Calculated properties

Formula & Space group & Functional & Remark & Result \\
\hline
ordered Al0.5In0.5P & P-4m2 & DFT (PBEsol) & - & bulk modulus 77 GPa \\
ordered GeSe0.5Te0.5 & Cm & r2SCAN meta-GGA & doubtful: it includes the strain energy of another functional's geometry & energy of formation -0.08 eV per atom \\